Calculated properties

Calculations on TiTaWAl in F-43m with PBEsol yield a unit cell volume of 257.3 Å³ and a number of atoms in the cell of 16.
With GFN1-xTB (tight binding), we obtain for B5P3N2 in R3m a volume of the unit cell (hexagonal axes) of 287.9 Å³ and a number of formula units Z of 3.